{"compound": "K2CaCl4", "space_group": "Pbam, #55", "method": "r²SCAN+rVV10", "me*[001] [m_e]": 0.46, "a-axis electron effective mass [m_e]": 0.55, "electron effective mass along the b axis [m_e]": 0.63}
{"compound": "Fm-3m Ag(100) on Fm-3m Fe3Al(100)", "method": "r²SCAN+rVV10", "work of separation per unit area [J/m²]": 3.25, "shortest nearest-neighbor distance across the interface [Å]": 2.74, "Φ(film) − Φ(substrate) [eV]": 0.254}
{"compound": "La5Pd2Pt5", "space_group": "C2/m, #12", "method": "DFT-r2SCAN", "La 5d electron count per atom (filled states)": 2.0, "centroid of the occupied La 5d PDOS (EF = 0) [eV]": -2.86, "La 4f electron count per atom (filled states)": 0.2, "centroid of the occupied La 4f PDOS (EF = 0) [eV]": -2.53, "Pd 4d electron count per atom (filled states)": 9.3, "centroid of the occupied Pd 4d PDOS (EF = 0) [eV]": -3.18}
{"compound": "Si3C", "space_group": "Imm2, #44", "method": "DFT (LDA)", "remark": "doubtful: it includes the strain energy of another functional's geometry", "E_f [eV/atom]": 0.44}
{"compound": "Pbam Ti9Se2(010) on Fm-3m SrSe(100)", "method": "r²SCAN+rVV10", "shortest nearest-neighbor distance across the interface [Å]": 2.74, "interface dipole (ID) [eV]": 1.48}
{"compound": "PrCr2Al20", "space_group": "Fd-3m, #227", "method": "DFT-r2SCAN", "G-modulus [GPa]": 57.9, "Young modulus [GPa]": 143, "lateral contraction ratio ν": 0.24, "calculated density [g/cm^3]": 3.48, "inverse volume compressibility [GPa]": 91.0, "universal anisotropy index (5G_V/GR + KV/KR − 6)": 0.01}
{"compound": "GaBi", "space_group": "P4/nmm, #129", "method": "r²SCAN+rVV10, for the best-conducting or the mean polarisation", "lowest plasmon energy for the most conductive or the average polarisation [eV]": 13.70}
{"compound": "Na6NiSi2", "space_group": "P-3m1, #164", "method": "DFT-r2SCAN", "E_f [eV/atom]": -0.11}
{"compound": "C14 HfAl2", "method": "DFT-r2SCAN", "remark": "metallic, and in good metals electrons carry most of the heat", "Pugh ratio (K/G)": 1.27, "longitudinal sound velocity [km/s]": 5.91, "vt [km/s]": 3.66, "mean acoustic wave velocity [km/s]": 4.04, "Debye temperature TD [K]": 467, "κ_min [W/mK]": 1.1}
{"compound": "Ni4Ge3Te", "space_group": "Pmm2, #25", "method": "DFT-r2SCAN", "Drude plasma energy ħΩ_p [eV]": 5.17, "RMS Fermi velocity [×10⁵ m/s]": 4.79, "interconnect figure of merit ρλ [×10⁻¹⁶ Ω m²]": 10.4, "minimum unscreened plasma frequency [eV]": 4.52, "Drude plasma energy (maximum over directions) [eV]": 6.00, "figure of merit ρλ along the optimal transport axis [×10⁻¹⁶ Ω m²]": 7.83}
{"compound": "In2GaVO6", "space_group": "R3, #146", "method": "r²SCAN+U", "root-mean-square displacement of In along one axis at 298 K [Å]": 0.065, "root-mean-square displacement of Ga along one axis at 298 K [Å]": 0.064, "root-mean-square displacement of V along one axis at 298 K [Å]": 0.060, "root-mean-square displacement of O along one axis at 298 K [Å]": 0.074}
{"compound": "CuScHfS4", "space_group": "Imma, #74", "system": "Sc_Hf center", "method": "r²SCAN with HSE06 band edges", "acceptor ionization energy (-1/0) [eV]": 0.01, "trap depth Ec − Et (-1/0) [eV]": 0.89}
{"compound": "YNi4Sn", "space_group": "Cmmm, #65", "method": "HISS", "lowest ω_opt(Γ) (< 0 if imaginary) [cm⁻¹]": 77.66}
{"compound": "Ca2Bi2O7", "space_group": "Imma, #74", "method": "DFT-r2SCAN", "E_hull [meV/atom]": 0.0, "crystal binding energy relative to isolated atoms [eV/atom]": 4.46, "calculated density [g/cm^3]": 6.52, "ΔHf (incl. SOC) [eV/atom]": -1.775}
{"compound": "Li6MgH8", "space_group": "Fm-3m, #225", "method": "DFT-r2SCAN", "E_hull [meV/atom]": 20, "crystal binding energy relative to isolated atoms [eV/atom]": 2.40, "calculated density [g/cm^3]": 0.91}
{"compound": "Pb3ZnSSe3", "space_group": "Amm2", "method": "DFT-PBEsol", "remark": "doubtful: the gap is so narrow that the bands may be inverted", "hole conductivity effective mass (directional harmonic mean) [m_e]": 0.198}
{"compound": "C8H12O5", "space_group": "P-1, #2", "method": "r²SCAN+rVV10", "E_hull [meV/atom]": 312, "crystal binding energy relative to isolated atoms [eV/atom]": 4.51, "calculated density [g/cm^3]": 1.49}
{"compound": "Ba8ZnGe2", "space_group": "C2/m, #12", "method": "DFT-r2SCAN", "electric field gradient Vzz at Zn [×10²¹ V/m²]": 0.96, "asymmetry parameter of the electric field gradient at Zn": 0.95, "absolute value of eQV_zz/h at the zinc nucleus [MHz]": 2.82, "highest Zn NQR frequency [MHz]": 0.754, "electric field gradient Vzz at Ge [×10²¹ V/m²]": 1.92, "asymmetry parameter of the electric field gradient at Ge": 0.78}
{"compound": "Na4CdSi2Se6", "space_group": "C2, #5", "method": "r²SCAN shifted to the HSE06 gap", "E_onset (direct absorption, α = 1/μm) [eV]": 3.60, "computed optical absorption onset relative to Eg [eV]": 0.41, "E_onset (direct absorption, α = 10/μm) [eV]": 3.84, "α_dir(589 nm) [per μm]": 0.00, "ideal solar cell efficiency η (thickness L = 0.5 μm, direct absorption) [%]": 0.9}
{"compound": "Cs2Ag2Cl5", "space_group": "P4/mmm", "method": "r²SCAN+rVV10", "wavelength of the dip in reflectivity [nm]": 480, "dip reflectance [%]": 4}
{"compound": "Sr2NI", "space_group": "R-3m, #166", "system": "temp. 300 K", "method": "r²SCAN+rVV10", "median mean free path of heat-carrying phonons [nm]": 15, "median vg of heat-carrying phonons [km/s]": 2.1, "thermal-conductivity-weighted median phonon lifetime [ps]": 7.2}
{"compound": "BaNiUS3", "space_group": "Cmcm, #63", "method": "DFT-r2SCAN", "computed Eg^dir [eV]": 0.29, "computed electronic band gap Eg with SOC included [eV]": 0.24}
{"compound": "YNi4Pd", "space_group": "F-43m, #216", "method": "r²SCAN with spin–orbit coupling", "local orbital moment on Y for spin quantisation along the a axis [μB]": -0.003, "local orbital moment on Ni for spin quantisation along the a axis [μB]": 0.045, "local orbital moment on Pd for spin quantisation along the a axis [μB]": 0.017}
{"compound": "Ti4Fe5Al", "space_group": "P4/mmm", "method": "DFT-r2SCAN", "average interband contribution to Im(ε) in the 800–2500 nm range": 17}